First-principles data

According to r2SCAN shifted to the HSE06 gap, Li2PdSe2 (Cmc21) has a refractive index n (λ → ∞) of 2.81, a clamped-ion dielectric permittivity ε(∞) of 7.92, a n at 589 nm of 3.77, a static electronic birefringence of 0.772, a birefringence (λ = 589 nm) of 1.445 and a direct absorption edge (α = 1 μm⁻¹) of 1.99 eV.
According to DFT (r2SCAN), Cu2InAlO4 (P2/m) has an average volume per atom of 11.8 A^3/atom.
At the r2SCAN+rVV10 level, La4Y3ScTe8 (R-3m) shows an intensity reflection coefficient at 450 nm of 13 %, an intensity reflection coefficient at 550 nm of 18 %, an intensity reflection coefficient at 633 nm of 33 % and an intensity reflection coefficient at 650 nm of 35 %.
According to MACE-MPA-0 (machine-learned potential), MnFe2PtNi4 (P4/mmm) has an average volume per atom of 12.1 A^3/atom.
According to r2SCAN+rVV10, C6H10N4O8S2Zn (P-1) has an E_hull of 205 meV per atom, a cohesion energy of 4.47 eV per atom and a mass per unit volume of 2.19 g cm⁻³.
According to r2SCAN with spin–orbit coupling, n-type conduction in Sr2P2TeO9 (P-1) has a Seebeck coefficient S at T = 900 K and doping concentration 1e+18 cm⁻³ of -697 μV/K, a Seebeck coefficient S at T = 900 K and doping concentration 1e+19 cm⁻³ of -499 μV/K, a Seebeck coefficient S at T = 900 K and doping concentration 1e+20 cm⁻³ of -300 μV/K and a Seebeck coefficient S at T = 900 K and doping concentration 1e+21 cm⁻³ of -100 μV/K.
According to DFT (r2SCAN), CaZnAsF (P4/nmm) (at 300 kelvin) has a κ-weighted median phonon group velocity for transport along the most conductive direction of 1.7 km s⁻¹ and a median lifetime of heat-carrying phonons along the direction of highest thermal conductivity of 4.2 ps.
According to r2SCAN+rVV10 shifted to the HSE06 gap, C17H10Br2F2N6 (P21/m) has an index of refraction at 34° to the a-axis for a wavelength of 589 nm of 1.75, a b-axis refractive index at 589 nm of 1.97 and a refractive index at 589 nm at 41° to the c axis of 1.98.